First-principles data

TiCu8 (I4/mmm, tetragonal) was studied in r2SCAN, where its distance to the convex hull equals 78 meV atom⁻¹, its cohesive energy Ec equals 3.95 eV/atom, its total DOS at the Fermi energy equals 0.73 per eV per atom, its unenhanced Sommerfeld coefficient γ equals 15.39 mJ/(mol K²) and its calculated density equals 8.52 g/cm³.